α-Zr (space group P63/mmc) by PET-OMat-S (machine-learned potential) => volume of the conventional unit cell 46.80 Å³, number of atoms in the cell 2
alpha-quartz GeO2 (space group P3121) by r2SCAN+U => volume of the conventional unit cell (9 atoms) 122.3 Å³
TaZn₃ (space group No. 139) by DFT-PBEsol => volume of the conventional unit cell 234.5 Å³, number of atoms in the cell 16, volume per atom 14.66 Å³
MgAgAs-type LuPtSb by DFT-r2SCAN => volume of the conventional unit cell (12 atoms) 273.7 Å³